Calculated properties

formula	space group	functional	result
HfGeO4	P-4m2	GGA-PBEsol	unit-cell volume (Z = 1) 62.63 Å³; volume per atom 10.44 Å³
orthorhombic barium bromide	-	r2SCAN meta-GGA	unit cell volume (Z = 4) 414.0 Å³; volume per atom 34.50 Å³
Nb6ON5	I4/mmm	r2SCAN meta-GGA	unit cell volume (Z = 2) 304.8 Å³
L12 Fe<sub>3</sub>Pd	-	GGA-PBEsol	unit cell volume 49.53 Å³; number of formula units Z 1
LaCu<sub>2</sub>Al<sub>4</sub>Si	Pmm2	r2SCAN meta-GGA	unit cell volume (Z = 1) 141.8 Å³
NaNi4P2	P42/mnm	r²SCAN+rVV10	unit cell volume 170.0 Å³; number of formula units Z 2
RbSbS3	P21	r²SCAN+rVV10	conventional cell volume (10 atoms) 293.3 Å³; volume per atom 29.33 Å³
NbCoPb	P-62m	GGA-PBEsol	unit-cell volume 150.2 Å³; number of formula units Z 3